Calculated properties

[r2SCAN] BiTiSbO6 (space group P-31c) (remark: without LO-TO splitting): top zone-centre optical mode = 692 cm⁻¹
[PBEsol] beta-BaCu2S2, +1% biaxial strain in the (001) plane (remark: without LO-TO splitting): top zone-centre optical mode = 297 cm⁻¹
[PBEsol] CdOTe2Zn2 (space group Cm, monoclinic) (remark: without LO-TO splitting): top zone-centre optical mode = 465 cm⁻¹
[r²SCAN+rVV10] BiCl6Cs2Tl (space group Fm-3m, cubic) (remark: without LO-TO splitting): top zone-centre optical mode = 277 cm⁻¹